First-principles data

[r²SCAN+rVV10] triclinic C14H18N2O (No. 2): hole mass (along a) = 1.6 m_e, hole mass (at 6° from the normal to the ac plane) = 42 m_e
[HSE06] tetragonal La5AsTe4 (No. 139): theoretical band gap = 0.00 eV
[r2SCAN] tetragonal HfZrCuIn (No. 99): reflectance (450 nm) = 43 %, reflectance (550 nm) = 48 %, reflectance (633 nm) = 53 %, reflectance (650 nm) = 55 %
[r2SCAN] orthorhombic silicon(IV) oxide(011) surface (No. 72), outermost layer O, subsurface Si, from the bulk band edges: surface ionization energy = 9.74 eV [measured: SiO2 (amorphous): surface ionisation energy = 9.4 eV]
[r2SCAN] rhombohedral Ra2CdB6O12 (No. 148): quadrupole coupling size (B) = 2.51 MHz, highest NQR line (B) = 1.34 MHz
[r²SCAN with HSE06 band edges] tetragonal strontium lanthanum gallate (No. 107), V_La defect: transition level above valence band (+1/0) = 0.87 eV, transition level below conduction band (+1/0) = 3.91 eV, transition level above valence band (-2/-3) = 1.63 eV, transition level below conduction band (-2/-3) = 3.15 eV
[r²SCAN+U] Ba24ZnV7O40 (I-4m2): density = 5.75 g/cm³, energy above competing phases = 10 meV/atom
[r2SCAN] tetragonal Mo2NiRu (No. 123): nearest neighbours (Mo–Mo) = 2.68 Å, nearest neighbours (Ni–Ru) = 2.68 Å
[r2SCAN] monoclinic Y4RhSb (No. 11): absorption of a small sphere in water (400 to 700 nm) = 17 μm²/μm³, absorption of a small sphere in water (700 to 1350 nm) = 7.3 μm²/μm³
[r2SCAN] cubic RhGaSb (No. 216): bulk modulus = 124 GPa
[r2SCAN] monoclinic Sr2InRhO6 (No. 14): energy of formation = -2.03 eV per atom
[r2SCAN] monoclinic CaCo3P2 (No. 12): net moment = 0.40 μB per atom
[HSE06] orthorhombic BaMg2O3 (No. 71): theoretical smallest direct gap = 4.942 eV, hole mass (harmonic mean over directions) = 0.891 m_e
[PBEsol] TaN (I41md), (110) surface, 5.1 Å film: surface electron affinity = 3.01 eV
[MACE-MPA-0 (machine-learned potential)] orthorhombic Au2CdGeTe4 (No. 38): bulk modulus = 36 GPa
[optPBE-vdW] tetragonal ScMnGe (No. 129): net moment = 0.74 μB per atom